chalcopyrite silver aluminium selenide, Zn_{Ag} defect, 1-in-10 replacement | r2SCAN | substitution energy 0.91 eV
ordered AlAs0.875Sb0.125 in Pmm2, No. 25, Hg_{Al} defect (site 6 of 6), 1-in-16 replacement | LDA (remark: doubtful: it includes the strain energy of another functional's geometry) | substitution energy 1.45 eV
MoI3 (molybdenum triiodide) in Pmmn, No. 59, Br_{I} defect (site 2 of 4), 1-in-24 replacement | MACE-MPA-0 (machine-learned potential) (remark: doubtful: it includes the strain energy of another functional's geometry) | substitution energy -0.37 eV
Ti3Al7 intermetallic in P-1, No. 2, Sn_{Al} defect (site 3 of 4), 1-in-21 replacement | r²SCAN+SOC (remark: doubtful: it includes the strain energy of another functional's geometry) | substitution energy 0.84 eV
SrMg5 intermetallic in P6/mmm, No. 191, Ca_{Sr} defect, 1-in-12 replacement | MACE-MPA-0 (machine-learned potential) | substitution energy 0.17 eV
FeNiGa2 in P4/mmm, Zn substituting for Ga, 1 in 16 | LDA (remark: doubtful: it includes the strain energy of another functional's geometry) | substitution energy 0.21 eV
delafossite YCuO2 in R-3m, Au substituting for Cu, 1 in 7 | PBEsol | substitution energy 0.59 eV
Ba3V4O13 in C2/c, Br substituting for O (site 1 of 7), 1 in 26 | PBEsol | substitution energy 3.97 eV